formula	symmetry	case	functional	remark	result
RbHgI	P4/nmm, no. 129	-	r2SCAN+rVV10	-	m$_{h}$ (∥ ab) 0.44 m_e
Cu4HgIn	F-43m	-	r2SCAN, with independent particles	-	extinction coefficient κ of the film at a wavelength of 365 nm 2.73; thin-film refractive index (n) at λ = 365 nm 1.27
SrCa$_{3}$S$_{4}$	Cmmm, no. 65	electrons	HSE06 + SOC	-	maximum S²σ/τ at 300 K 10 ×10¹⁰ W/(m K² s); maximum S²σ/τ at 600 K 29 ×10¹⁰ W/(m K² s); maximum S²σ/τ at 900 K 53 ×10¹⁰ W/(m K² s)
Cd$_{4}$ZnTe$_{5}$	R3m, no. 160	vacant Zn site, in the growth that favours it most	r2SCAN+rVV10 with HSE06 band edges	-	E$_{form}$ at the VBM (q = +2) 1.54 eV; E$_{form}$ at the VBM (q = +1) 2.32 eV; E$_{form}$ at the VBM (q = 0) 1.59 eV; E$_{form}$ at the VBM (q = -1) 1.74 eV; E$_{form}$ at the VBM (q = -2) 2.39 eV
HfZrCuGe$_{4}$	Cmcm, no. 63	-	r²SCAN	-	interband ε$_{2}$ averaged over 800–2500 nm 37
Ni$_{5}$AuSn$_{6}$	R$\bar{3}$, no. 148	-	HSE	-	atomic volume 17.8 A^3/atom
BaPd$_{3}$In$_{2}$	Cmcm, no. 63	-	r²SCAN	-	distance between the nearest palladium and indium atoms 2.70 Å; Pd–Pd nearest-neighbor distance 2.75 Å; distance between the nearest barium and palladium atoms 3.35 Å
Cs$_{3}$ScNp$_{2}$Se$_{6}$	C2/m, no. 12	-	r2SCAN+rVV10 shifted to the HSE06 gap	-	refractive index along c* at a wavelength of 589 nm 2.40; refractive index n$_{b}$ at 589 nm 3.03; refractive index along the a axis at 589 nm 3.04
Ag$_{2}$BeSnSe$_{4}$	I$\bar{4}$, no. 82	Be-on-Sn antisite defect	r2SCAN+rVV10 with HSE06 band edges	further charges may be stable	number of unpaired electrons in the 0 charge state 2; number of unpaired electrons in the -1 charge state 1; number of unpaired electrons in the -2 charge state 0.00
BaCaSe$_{2}$	P6$_{3}$/mmc, no. 194	-	r2SCAN+rVV10	-	ΔH$_{f}$ -2.31 eV atom⁻¹
YMg9Cu3	C2/m	-	r²SCAN	-	reflectance at 450 nm 69 %; reflectance at 550 nm 71 %; reflectance at 633 nm 70 %; reflectance at 650 nm 70 %
SrPtGaGe$_{2}$	I$\bar{4}$m2, no. 119	-	r²SCAN	-	reflectance at 450 nm 53 %; reflectance at 550 nm 54 %; reflectance at 633 nm 56 %; reflectance at 650 nm 56 %